tetragonal Sc<sub>5</sub>Ni<sub>4</sub>Pt (P4/mmm, #123) by r²SCAN => Sc 3d projected DOS at the Fermi level (states/eV per Sc atom) 0.52, Ni 3d projected DOS at the Fermi level (states/eV per Ni atom) 0.47, Pt 5d projected DOS at the Fermi level (states/eV per Pt atom) 0.21
tetragonal YRuPd<sub>2</sub>B (P4/mmm, #123) by r²SCAN => Y 4d projected DOS at the Fermi level (states/eV per Y atom) 0.038, Ru 4d projected DOS at the Fermi level (states/eV per Ru atom) 0.19, Pd 4d projected DOS at the Fermi level (states/eV per Pd atom) 0.085, B 2p projected DOS at the Fermi level (states/eV per B atom) 0.087
cubic CaRu<sub>4</sub>P<sub>12</sub> (Im-3, #204) by r²SCAN => Ca 3d projected DOS at the Fermi level (states/eV per Ca atom) 0.11, Ru 4d projected DOS at the Fermi level (states/eV per Ru atom) 0.35, P 3p projected DOS at the Fermi level (states/eV per P atom) 0.15
L21 MnCo<sub>2</sub>As by r²SCAN => Mn 3d projected DOS at the Fermi level (states/eV per Mn atom) 0.22, Co 3d projected DOS at the Fermi level (states/eV per Co atom) 0.25, As 4s projected DOS at the Fermi level (states/eV per As atom) 0.10, As 4p projected DOS at the Fermi level (states/eV per As atom) 0.18